Simulation summary

Crystal & Symmetry & Theory & Remark & Result \\
\hline
LaCr₂AlO₆ & R3 & r²SCAN+rVV10 & not the ground state & magnetic moment 6.0 μB per formula unit \\
YAg₂Sn₅Te₈ & I4/mmm & DFT-r2SCAN & - & net magnetisation per formula unit 0.00 Bohr magnetons \\
B₂₅C₆N₂₅ & Imm2 & DFT-r2SCAN & - & total magnetic moment 0.00 μB/formula unit \\
Sr₂AuSb & Fm-3m & r²SCAN+rVV10 & - & total spin moment per formula unit 0.00 μB \\
HfRu₂PtIn₂ & P4/mmm & DFT-r2SCAN & - & total magnetic moment 0.00 μB per formula unit \\
ZrNiB & Pmmn & DFT-PBE & - & magnetic moment per formula unit 0.00 μB \\
Nb₅Te₄ & I4/m & DFT-r2SCAN & - & net magnetisation per formula unit 0.00 Bohr magnetons \\
Y₂BeAlBO₇ & P2₁ & DFT-r2SCAN & - & total magnetic moment 0.00 μB per formula unit \\
YNi₁₁Si & C2/m & DFT-r2SCAN & - & total magnetic moment per formula unit 5.08 μB \\
TaNbMnB₄ & Imm2 & DFT-r2SCAN & - & magnetic moment 2.53 μB per formula unit \\
ZrFe₆Ge₆ & P6/mmm & DFT (LDA) & other calculations of this phase find no net moment & magnetic moment 7.07 μB/formula unit \\
EuRh₂As₂ & I4/mmm & DFT-PBE & other calculations of this phase find no net moment & magnetic moment 7.11 μB/formula unit \\